Compound & Symmetry & Method & Permittivity at 633 nm (ε1) & Permittivity at 633 nm (ε2) \\
\hline
Ag₅Au₆Sb & Immm, #71 & r²SCAN & -16 & 12 \\
Mg₇In₅ & C2/m, #12 & r²SCAN & -36 & 17 \\
Y₂Ni₃Ru & R-3m, #166 & r²SCAN & -4.7 & 23 \\
Mg₆IrZn & I4/mmm, #139 & r²SCAN & -17 & 23 \\
Ba2Pd & Pnma & r²SCAN & 0.72 & 7.6 \\
rock-salt LuTe & Fm-3m & r2SCAN+rVV10 & -3.7 & 5.1 \\
La₃Ge₅ & P-62c, #190 & r²SCAN & 2.2 & 21 \\
Mg₃AgIn & Pm-3m, #221 & r²SCAN & -24 & 21 \\
LaFeCoC₂ & I-4m2, #119 & r²SCAN & 3.9 & 19 \\
LiFeAs & P4/nmm, #129 & r²SCAN & 7.1 & 17 \\
Mg₃Ir₂CuIn₃ & P-62m, #189 & r²SCAN & -13 & 15 \\
Dy₂Al₃Si₂ & C2/m, #12 & r²SCAN & 4.9 & 28 \\
BaSr₅In₆ & Cmmm, #65 & r²SCAN & -6.1 & 11 \\
ScW₄Mo₅ & P4/mmm, #123 & r²SCAN & -6.1 & 34 \\
Mg₃NbPt₄ & P4/mmm, #123 & r²SCAN & -8.5 & 18 \\
Y₃RhC₄ & Immm, #71 & r²SCAN & 4.8 & 18 \\
CaSc3Zn4 & P4/mmm & r²SCAN & 0.66 & 15 \\
La3Ni2Pd2Ge4 & Immm & r²SCAN & 1.4 & 9.7 \\
LaHfNbIr2 & I-4m2 & r²SCAN & 3.5 & 24 \\
Sr₃Au₄Bi₂ & C2/m, #12 & r2SCAN+rVV10 & 11 & 19 \\
FeIr₄Ga₃ & P4/mmm, #123 & r²SCAN & 8.2 & 19 \\
BaPdZn₂Ga & P4/mmm, #123 & r²SCAN & 3.9 & 24 \\
BaAc2Tl3 & P4/mmm & r²SCAN & -12 & 20 \\
La₂MgAu₃Zn₄ & P-4m2, #115 & r²SCAN & -8.1 & 13 \\